PdNi2 in Fd-3m by r²SCAN => total magnetic moment per formula unit 1.6 μB
cubic antiperovskite Mg3SbN by r²SCAN+rVV10 => total spin moment per formula unit 0.00 μB
CrVMoO6 in P42nm by r²SCAN (remark: the magnetic order is undecided) => net moment 5.00 μB/formula unit
LaAu2Pb2 in P4/nmm by r²SCAN => total magnetic moment 0.00 μB/formula unit
SmCo2P2 in P4/nmm by r²SCAN (remark: 4f moments left out; the magnetic order is undecided) => magnetic moment 0.71 μB/formula unit
Cu3CdO4 in Pm-3n by r²SCAN+U => magnetic moment per formula unit 0.00 μB
AlPt2Mn in Cmmm by PBEsol+SOC (remark: not the ground state) => magnetic moment per formula unit 4.05 μB
VF2 in P42/mnm by PW91 (remark: other calculations of this phase find no net moment) => total spin moment per formula unit 3.0 μB
TiCu2K2Se4 in P42/mcm by GGA-PBE => magnetic moment 0.00 μB per formula unit
Zn4P6ON12 in I-43m by r²SCAN => total spin moment per formula unit 0.00 μB
TaHfN in P4/nmm by GGA-PBEsol => net moment per formula unit 0.00 μB
WSi in P213 by r²SCAN => net moment per formula unit 0.00 μB
SnGaMn in I4mm by LDA (remark: not the ground state) => total magnetic moment per formula unit 0.00 μB
TaInK2Se4 in I-42m by r²SCAN+rVV10 => net magnetic moment per f.u. 0.00 Bohr magnetons
ZnNiTe in F-43m by r²SCAN+rVV10 => total moment μ_tot 0.00 μB per formula unit
Ni8Co2MnFe in P-31m by LDA (remark: another spin order may be lower) => total moment μ_tot 13.08 μB per formula unit
Ta2CuS4 in P3m1 by r²SCAN+D4 => total magnetic moment 0.00 μB/formula unit
IrMnO4 in P21 by LDA (remark: another spin order may be lower) => net magnetic moment per f.u. 2.35 Bohr magnetons
FeCo3Si4 in R3 by GGA-PBEsol (remark: other calculations of this phase find no net moment) => magnetic moment per formula unit 0.88 μB
Zn3MgS4 in P-43m by r²SCAN => magnetic moment per formula unit 0.00 μB
Co3Pt in Pm-3m by HISS (remark: doubtful: the cell isn't fully relaxed) => magnetic moment 6.56 μB per formula unit
GaYCs2Br6 in R-3 by r²SCAN+rVV10 => net moment per formula unit 0.00 μB
BaPdSn2 in Cmcm by r²SCAN => magnetic moment 0.00 μB/formula unit
YAsO3 in P-1 by r²SCAN+rVV10 => total magnetic moment 0.00 μB per formula unit
NaTi8O13 in P1 by r²SCAN+U => magnetic moment 0.00 μB/formula unit
Ir7Gd4Si6 in Im-3m by GGA-PBE => total spin moment 0.00 μB per formula unit
CdMnSc2C in P4/mmm by GAM => total magnetic moment 0.00 μB/formula unit
Ca3Mn4Sc2O11 in C2/m by r²SCAN+U => net magnetic moment per f.u. 0.00 Bohr magnetons
Ti2GaLiO6 in C2/m by r²SCAN => magnetic moment 0.00 μB/formula unit
TiFeRuSi in F-43m by r²SCAN => total magnetic moment 0.00 μB per formula unit
AgSc(SO4)2 in C2/m by r²SCAN+rVV10 => magnetic moment 0.00 μB per formula unit
MoS3 in P-1 by r²SCAN+rVV10 => magnetic moment 0.00 μB/formula unit